First-principles data

When Pnma GeS(001) on R-3c GaF3(01-12) is calculated with r²SCAN+rVV10, the work of separation is 0.30 J/m², the shortest distance across is 2.45 Å and the interface dipole is -1.62 eV.
When α-Bi2O3 (space group P21/c) is calculated with r2SCAN, the mean phonon frequency (Bi) is 106 cm-1 and the mean phonon frequency (O) is 344 cm-1.
We ran r2SCAN on NaCeIrH6 (space group F-43m, no. 216) and found that its calculated band gap with spin-orbit coupling is 0.00 eV.
We ran r²SCAN+rVV10 on C16H16I2O14Zn2 (space group C2, no. 5) and found that its elastic constant (C11) is 37.3 GPa, its elastic constant (C12) is 13.1 GPa, its elastic constant (C13) is 21.2 GPa, its elastic constant (C22) is 25.0 GPa, its elastic constant (C23) is 13.0 GPa and its elastic constant (C33) is 44.4 GPa.
We ran r²SCAN+SOC on conduction electrons in BiGaSe3 (space group Ama2, no. 40) and found that its highest power factor over relaxation time (with a coefficient of at least 100 microvolt per K, 300 K) is 4.6 ×10¹⁰ W/(m K² s).
When CaPt12B6 (space group R-3m, no. 166) is calculated with r2SCAN, the states at the Fermi level is 0.30 per eV per atom.
When Sc2S3 (space group C2/c, no. 15) is calculated with HSE06+SOC, the undoped Seebeck coefficient (best conducting, 900 K) is -353 μV/K, the undoped Seebeck coefficient (second, 900 K) is -596 μV/K and the undoped Seebeck coefficient (third, 900 K) is -280 μV/K.
We ran r2SCAN on YIr2Al5 (space group Immm, no. 71) and found that its calculated band gap with spin-orbit coupling is 0.00 eV.
We ran r2SCAN on the interface between TiAl3 and SiGe(110) and found that its interface energy is 0.97 J/m².
When Ca2ZrVO6 (space group P21/c, no. 14) is calculated with r²SCAN+U, the electron effective mass is 1.30 m_e.
We ran r2SCAN on Mg4OTe3 (space group R3m, no. 160) (remark: without LO-TO splitting) and found that its highest zone-center phonon is 608 cm-1.
We ran r2SCAN on La2MgRh3Sb4 (space group P-4m2, no. 115) and found that its absorption of a small sphere in water (400 to 700 nm) is 16 μm²/μm³ and its absorption of a small sphere in water (700 to 1350 nm) is 8.6 μm²/μm³.
We ran r2SCAN on La5Co6 (space group Cmmm, no. 65) and found that its magnetic moment is 0.00 μB/atom.
When hcp Ni (space group P63/mmc, no. 194) is calculated with r2SCAN, the reflectance (450 nm) is 66 %, the reflectance (550 nm) is 70 %, the reflectance (633 nm) is 72 % and the reflectance (650 nm) is 73 %.
When Zr5Pb3O (space group P63/mcm, no. 193) is calculated with r2SCAN, the absorption of a small sphere in water (400 to 700 nm) is 13 μm²/μm³ and the absorption of a small sphere in water (700 to 1350 nm) is 5.5 μm²/μm³.
When BeCu2SnSeS3 (space group P1, no. 1) is calculated with r2SCAN, the lowest optical phonon at the zone centre (negative if imaginary) is 74.77 cm⁻¹.